With r2SCAN+rVV10, harmonic, we obtain for AgCuIn₂Te₄ (No. 121) (element: Cu) a ratio of the lowest phonon gap's upper edge to its lower (1 if there is no gap) by r2SCAN of 1.06, a zero-point energy by r2SCAN of 20.5 meV per atom, a vibrational entropy at 298 K by r2SCAN of 361.6 J/(mol K), a mean frequency of Cu's vibrations by r2SCAN of 125 cm⁻¹, a mean force constant of Cu by r2SCAN of 68 N/m and a root-mean-square displacement of Cu along one axis at 0 K by r2SCAN of 0.0539 Å.

Calculations on BaS₃ (barium trisulfide) (No. 113) (element: Ba) with r2SCAN, harmonic yield a ratio of the lowest phonon gap's upper edge to its lower (1 if there is no gap) by r2SCAN of 1.04, a zero-point energy by r2SCAN of 35.2 meV per atom, a vibrational entropy at 298 K by r2SCAN of 136.4 J/(mol K), a mean frequency of Ba's vibrations by r2SCAN of 79 cm⁻¹, a mean force constant of Ba by r2SCAN of 60 N/m and a root-mean-square displacement of Ba along one axis at 0 K by r2SCAN of 0.0423 Å.

Calculations on SrHfP₂ (No. 166) with r2SCAN, harmonic yield a ratio of the lowest phonon gap's upper edge to its lower (1 if there is no gap) by r2SCAN of 1.13, a zero-point energy by r2SCAN of 35.0 meV per atom and a vibrational entropy at 298 K by r2SCAN of 125.2 J/(mol K).

With r2SCAN, harmonic, we obtain for BaPbScTaO₆ (No. 160) a ratio of the lowest phonon gap's upper edge to its lower (1 if there is no gap) by r2SCAN of 1.04, a zero-point energy by r2SCAN of 54.7 meV per atom and a vibrational entropy at 298 K by r2SCAN of 254 J/(mol K).

With r2SCAN, harmonic, we obtain for Fe₄Be₂₁B₃ (No. 166) a ratio of the lowest phonon gap's upper edge to its lower (1 if there is no gap) by r2SCAN of 1, a zero-point energy by r2SCAN of 91.6 meV per atom and a vibrational entropy at 298 K by r2SCAN of 308 J/(mol K).

With r2SCAN, harmonic, we obtain for BaSnIr₂O₆ (No. 12) a ratio of the lowest phonon gap's upper edge to its lower (1 if there is no gap) by r2SCAN of 1.47, a zero-point energy by r2SCAN of 65.2 meV per atom and a vibrational entropy at 298 K by r2SCAN of 208 J/(mol K).

Calculations on Ti₁₃Sn₈N₇ (No. 166) with r2SCAN, harmonic yield a ratio of the lowest phonon gap's upper edge to its lower (1 if there is no gap) by r2SCAN of 1.48, a zero-point energy by r2SCAN of 49.3 meV per atom and a vibrational entropy at 298 K by r2SCAN of 708 J/(mol K).

With r2SCAN, harmonic, we obtain for Sc2AsS (R-3m) a ratio of the lowest phonon gap's upper edge to its lower (1 if there is no gap) by r2SCAN of 1.03, a zero-point energy by r2SCAN of 37.9 meV per atom and a vibrational entropy at 298 K by r2SCAN of 111.6 J/(mol K).

Calculations on Y₄HfN₅ (No. 12) with r2SCAN, harmonic yield a ratio of the lowest phonon gap's upper edge to its lower (1 if there is no gap) by r2SCAN of 1.09, a zero-point energy by r2SCAN of 57.7 meV per atom and a vibrational entropy at 298 K by r2SCAN of 207 J/(mol K).

Calculations on Mg₇Ag₂ (No. 164) with r2SCAN, harmonic yield a ratio of the lowest phonon gap's upper edge to its lower (1 if there is no gap) by r2SCAN of 1, a zero-point energy by r2SCAN of 31.2 meV per atom and a vibrational entropy at 298 K by r2SCAN of 315.0 J/(mol K).

Calculations on ScCo₂B₂ (No. 139) with r2SCAN, harmonic yield a ratio of the lowest phonon gap's upper edge to its lower (1 if there is no gap) by r2SCAN of 1.06, a zero-point energy by r2SCAN of 66.2 meV per atom and a vibrational entropy at 298 K by r2SCAN of 86.5 J/(mol K).

With r2SCAN, harmonic, we obtain for GaGeO₃ (No. 162) a ratio of the lowest phonon gap's upper edge to its lower (1 if there is no gap) by r2SCAN of 1.17, a zero-point energy by r2SCAN of 73.5 meV per atom and a vibrational entropy at 298 K by r2SCAN of 84.0 J/(mol K).

Calculations on MnGa₂ (No. 123) with r2SCAN, harmonic yield a ratio of the lowest phonon gap's upper edge to its lower (1 if there is no gap) by r2SCAN of 1, a zero-point energy by r2SCAN of 28.7 meV per atom and a vibrational entropy at 298 K by r2SCAN of 103.8 J/(mol K).

With r2SCAN, harmonic, we obtain for VCoSi (No. 62) a ratio of the lowest phonon gap's upper edge to its lower (1 if there is no gap) by r2SCAN of 1.33, a zero-point energy by r2SCAN of 53.5 meV per atom and a vibrational entropy at 298 K by r2SCAN of 63.0 J/(mol K).

Calculations on TiMn₂Co₄Sb₃ (No. 119) with r2SCAN, harmonic yield a ratio of the lowest phonon gap's upper edge to its lower (1 if there is no gap) by r2SCAN of 1, a zero-point energy by r2SCAN of 35.5 meV per atom and a vibrational entropy at 298 K by r2SCAN of 294 J/(mol K).

With r2SCAN, harmonic, we obtain for Ag₃AsSe₄ (No. 31) a ratio of the lowest phonon gap's upper edge to its lower (1 if there is no gap) by r2SCAN of 1.06, a zero-point energy by r2SCAN of 22.0 meV per atom and a vibrational entropy at 298 K by r2SCAN of 366.4 J/(mol K).

With r2SCAN, harmonic, we obtain for MgAl2S4 (I-4) a ratio of the lowest phonon gap's upper edge to its lower (1 if there is no gap) by r2SCAN of 1.12, a zero-point energy by r2SCAN of 51.6 meV per atom and a vibrational entropy at 298 K by r2SCAN of 165.9 J/(mol K).

Calculations on YInS3 (P212121) (element: In) with r2SCAN, harmonic yield a ratio of the lowest phonon gap's upper edge to its lower (1 if there is no gap) by r2SCAN of 1, a zero-point energy by r2SCAN of 34.6 meV per atom, a vibrational entropy at 298 K by r2SCAN of 161.0 J/(mol K), a mean frequency of In's vibrations by r2SCAN of 118 cm⁻¹, a mean force constant of In by r2SCAN of 122 N/m and a root-mean-square displacement of In along one axis at 0 K by r2SCAN of 0.0405 Å.

Calculations on RuTa₂O₇F (No. 65) with harmonic phonons (r2SCAN, with PBEsol+U's Born charges) yield a ratio of the lowest phonon gap's upper edge to its lower (1 if there is no gap) by r2SCAN of 1, a zero-point energy by r2SCAN of 70.3 meV per atom, a vibrational entropy at 298 K by r2SCAN of 204 J/(mol K) and a harmonic heat capacity at 298 K by r2SCAN of 205 J/(mol K).

Calculations on wurtsalt ZnZrN₂ (No. 156) (element: Zn) with r2SCAN, harmonic yield a ratio of the lowest phonon gap's upper edge to its lower (1 if there is no gap) by r2SCAN of 1.12, a zero-point energy by r2SCAN of 63.2 meV per atom, a vibrational entropy at 298 K by r2SCAN of 82.8 J/(mol K), a mean frequency of Zn's vibrations by r2SCAN of 163 cm⁻¹, a mean force constant of Zn by r2SCAN of 129 N/m and a root-mean-square displacement of Zn along one axis at 0 K by r2SCAN of 0.0436 Å.

As measured, BiCuTe2 (phase not stated) has a standard entropy of 200 J/(mol K) (298 K, EMF). With r2SCAN+rVV10, harmonic, we obtain for BiCuTe₂ (No. 156) a ratio of the lowest phonon gap's upper edge to its lower (1 if there is no gap) by r2SCAN of 1, a zero-point energy by r2SCAN of 17.8 meV per atom and a vibrational entropy at 298 K by r2SCAN of 190.0 J/(mol K).

In the lab, Al4C3 (R-3m) shows a standard entropy of 21.26 cal/(mol K) (298 K). With r2SCAN+rVV10, harmonic, we obtain for rhombohedral aluminum carbide (Al4C3) a ratio of the lowest phonon gap's upper edge to its lower (1 if there is no gap) by r2SCAN of 1.1, a zero-point energy by r2SCAN of 88.9 meV per atom and a vibrational entropy at 298 K by r2SCAN of 86.1 J/(mol K).

Calculations on Sc₂TeS₂ (No. 71) with r2SCAN, harmonic yield a ratio of the lowest phonon gap's upper edge to its lower (1 if there is no gap) by r2SCAN of 1.04, a zero-point energy by r2SCAN of 35.9 meV per atom and a vibrational entropy at 298 K by r2SCAN of 158.5 J/(mol K).

Calculations on TlBa₂Sr₂V₃O₁₂ (No. 142) with r2SCAN, harmonic yield a ratio of the lowest phonon gap's upper edge to its lower (1 if there is no gap) by r2SCAN of 1.22, a zero-point energy by r2SCAN of 61.4 meV per atom and a vibrational entropy at 298 K by r2SCAN of 502 J/(mol K).